First-principles data

- orthorhombic SnCoFeCuGe (space group Pmma): vdW-DF2 (remark: another spin order may be lower) magnetic moment per formula unit 1.40 μB
- rhombohedral Cu2Rb3Cl9 (space group R-3c): DFT (r2SCAN) magnetic moment per formula unit 0.00 μB
- rhombohedral La2NaH2S2 (space group R-3m): DFT (r2SCAN) magnetic moment per formula unit 0.75 μB
- orthorhombic PbYK (space group Pnma): DFT (r2SCAN) magnetic moment per formula unit 0.00 μB
- orthorhombic Ga2NiSc (space group Cmcm): DFT (r2SCAN) magnetic moment per formula unit 0.00 μB
- monoclinic Fe2Ba2Si2C (space group C2/m): DFT (r2SCAN) magnetic moment per formula unit 0.00 μB
- trigonal Mo2NbNaS6 (space group P-3): r²SCAN+rVV10 magnetic moment per formula unit 0.00 μB
- CsCeGeSe4 (space group P21): r²SCAN+rVV10 magnetic moment per formula unit 1.00 μB
- KAl2As2 (space group R-3m): r²SCAN+rVV10 magnetic moment per formula unit 0.00 μB
- orthorhombic FeSbP4O14 (space group Pna21): r²SCAN+U magnetic moment per formula unit 0.00 μB
- tetragonal Cu2N4H12SO4 (space group I-4): r²SCAN+U magnetic moment per formula unit 0.00 μB
- monoclinic MgNa2SiS4 (space group Pc): r²SCAN+rVV10 magnetic moment per formula unit 0.00 μB